| Formula | Space group | System | Functional | Total magnetic moment per atom [μB per atom] |
|---|---|---|---|---|
| SrCuCrS3 | P21/m | spins parallel | WC | 0.50 |
| triclinic Ba₂MgFe₂B₂P₄O₁₈ | P1̄ | - | r²SCAN+U | 0.00 |
| tetragonal MnCoZnGa intermetallic | I4̄2m | - | r²SCAN | 1.01 |
| tetragonal NiAl₅ intermetallic | I4/mcm | - | r²SCAN | 0.00 |